DFT results

Q: What does PBEsol give for ZnRhF6 in R-3?
A: The cell volume V (hexagonal axes, 24 atoms) is 295.5 Å³.

Q: What does r2SCAN+rVV10 give for Cs3TiCl7 in P4/mbm?
A: The cell volume V (Z = 2) is 696.7 Å³.

Task: estimate the PBEsol result for TaMoSi in Ima2.
Answer: cell volume V 180.5 Å³ and number of atoms in the cell 12

Q: What does r2SCAN give for ScMnCo2 in Fm-3m?
A: The cell volume V (Z = 4) is 211.8 Å³.

Q: What does MACE-MPA-0 (machine-learned potential) give for NbVN2 in P3m1 (remark: doubtful: it relaxed to a cell whose proportions differ from the given one's by over 8%)?
A: The cell volume V is 47.46 Å³ and the number of formula units Z is 1.

Task: estimate the rVV10 result for BaAl4Se7 in Pc.
Answer: cell volume V (24 atoms) 651.4 Å³ and volume per atom 27.14 Å³

Q: What does AM05 give for wurtzite GaAs?
A: The cell volume V (Z = 2) is 92.80 Å³.

Q: What does r2SCAN give for PtTi6N4 in Cmcm?
A: The cell volume V is 501.6 Å³ and the number of atoms in the cell is 44.

Q: What does r2SCAN+rVV10 give for AgCuAl2Te2Se2 in C2?
A: The cell volume V is 409.8 Å³ and the number of formula units Z is 2.

Task: estimate the HISS+SOC result for Sc3Co6In2Ga in C2/m.
Answer: cell volume V (Z = 2) 332.2 Å³ and volume per atom 13.84 Å³

Task: estimate the PBEsol result for InGaZnO4 in R3m.
Answer: cell volume V (hexagonal axes, 21 atoms) 246.0 Å³

Task: estimate the LDA result for MnP-type RhGe.
Answer: cell volume V (8 atoms) 116.3 Å³

Q: What does RPBE give for δ′-NbN in P63/mmc?
A: The cell volume V (4 atoms) is 44.35 Å³.

Q: What does HSE06 give for Ca3AuV12O32 in P1?
A: The cell volume V (48 atoms) is 661.4 Å³.

Task: estimate the PBEsol result for Sr2Al3GaS4Se4 in Pm.
Answer: cell volume V 343.0 Å³, number of formula units Z 1 and volume per atom 24.50 Å³

Task: estimate the PET-OMat-S+D3(BJ) (machine-learned potential) result for GaAl4Sb5 in R3m.
Answer: cell volume V (hexagonal axes) 872.3 Å³ and number of formula units Z 3

Q: What does PBEsol give for KRb3Na2Ir2Br12 in Cm?
A: The cell volume V is 1304 Å³ and the number of formula units Z is 2.

Q: What does r2SCAN give for HgZn2STe2 in P3m1?
A: The cell volume V (6 atoms) is 165.0 Å³.

Task: estimate the PET-OMAD-S (machine-learned potential) result for LaIn4AgS8 in R3m.
Answer: cell volume V (hexagonal axes, Z = 3) 997.2 Å³

Task: estimate the PET-OMat-S (machine-learned potential) result for CoCuSn2 in P-3m1.
Answer: cell volume V (4 atoms) 72.39 Å³

Q: What does r2SCAN+rVV10 give for BaPtBiAs in Cmcm?
A: The cell volume V (16 atoms) is 430.1 Å³.

Q: What does r2SCAN give for SrTaSO7 in P1?
A: The cell volume V is 277.0 Å³ and the number of atoms in the cell is 20.

Task: estimate the r2SCAN result for Mg4Ga5Al2 in P2/m.
Answer: cell volume V 200.9 Å³, number of atoms in the cell 11 and volume per atom 18.26 Å³

Q: What does r2SCAN+SOC give for InAl2NP2 in I-4m2?
A: The cell volume V is 213.8 Å³ and the number of atoms in the cell is 12.

Task: estimate the r2SCAN result for Ba4Al6O12(O2) in Cmc21.
Answer: cell volume V 1653 Å³ and number of formula units Z 4

Task: estimate the PET-MAD-S 1.6 (machine-learned potential) result for BaSnF6 in R-3m.
Answer: cell volume V (hexagonal axes) 363.2 Å³, number of atoms in the cell 24 and volume per atom 15.13 Å³

Q: What does PET-OMat-S (machine-learned potential) give for Co8As3P in Pm?
A: The cell volume V is 141.0 Å³ and the number of atoms in the cell is 12.

Q: What does PET-OMat-S (machine-learned potential) give for Zn2MnWO6 in P21/c?
A: The cell volume V (Z = 2) is 225.9 Å³.

Task: estimate the r2SCAN result for Ni2ScSbO6 in R3.
Answer: cell volume V (hexagonal axes, 30 atoms) 324.0 Å³

Q: What does SOGGA give for full-Heusler HfCo2Ga?
A: The cell volume V is 208.0 Å³ and the number of formula units Z is 4.

Task: estimate the vdW-DF-cx result for face-centered cubic Pb.
Answer: cell volume V 120.7 Å³ and number of atoms in the cell 4

Q: What does BEEF-vdW give for Pt7Ni2 in P-31m?
A: The cell volume V (Z = 1) is 135.5 Å³.